According to r²SCAN+rVV10, La2HCl3 [#12] has a magnetic moment of 0.00 μB per atom.
According to r²SCAN+U, K2LiCeCl6 [#14] has a magnetic moment of 0.10 μB per atom.
At the r2SCAN level, ScMgMo [#129] shows a magnetic moment of 0.00 μB per atom.
According to r²SCAN+rVV10, Pb4Ti2Sb2O13 [#44] has a magnetic moment of 0.00 μB per atom.
According to PBEsol, Na2NiO2 [#166] has a magnetic moment of 0.26 μB per atom.
At the r2SCAN level, MgMnGe [#129] shows a magnetic moment of 0.00 μB per atom.
According to r²SCAN+rVV10, Cu2B2SeS3 [#5] has a magnetic moment of 0.00 μB per atom.
At the r2SCAN level, Co2PtGe [I-4m2] shows a magnetic moment of 0.68 μB per atom.
At the PBEsol level, Co3CuNi4 [#123] (lattice parameters set to Co3CuAl4 values) shows a magnetic moment of 0.95 μB per atom.
At the r²SCAN+rVV10 level, Ni2MnGa [#139] shows a magnetic moment of 1.18 μB per atom. Experiment gives Ni2MnGa (martensite) a saturation moment per atom of 1 μB (approximate, read from composition map).
According to r²SCAN+U, Ga-1212 Sr2EuCu2GaO7 has a magnetic moment of 0.46 μB per atom.
According to HSE06, Pb3HfTiMnO9 [#156] has a magnetic moment of 0.20 μB per atom.
At the r2SCAN level, UH2Te [#59] shows a magnetic moment of 0.00 μB per atom.
At the r2SCAN level, Be5SeS4 [#119] shows a magnetic moment of 0.00 μB per atom.
At the rSCAN level, γ′-tetracobalt nitride (-1% [111] uniaxial strain) shows a magnetic moment of 1.34 μB per atom.
According to r²SCAN+rVV10, La9InTe14 [#1] has a magnetic moment of 0.00 μB per atom.
According to r2SCAN, NbMo3Fe8 [#156] has a magnetic moment of 1.75 μB per atom.
According to PBEsol, Ta5GaSn2 [#140] has a magnetic moment of 0.00 μB per atom.
According to HSEsol, Pu4SeS3 [Pm-3m] (+1.6% biaxial strain in the (001) plane) has a magnetic moment of 2.94 μB per atom.
At the r2SCAN level, CaPtAl6 [P4/mmm] shows a magnetic moment of 0.00 μB per atom.
At the r2SCAN level, silicon disulfide [#199] shows a magnetic moment of 0.00 μB per atom.
According to r²SCAN-L, Pd4Ni [#139] (+2% [110] uniaxial strain) has a magnetic moment of 0.43 μB per atom.
At the rVV10 level, V5Si3 [I4/mcm] shows a magnetic moment of 0.00 μB per atom.
At the r2SCAN level, CaSc2BC3 [#63] shows a magnetic moment of 0.00 μB per atom.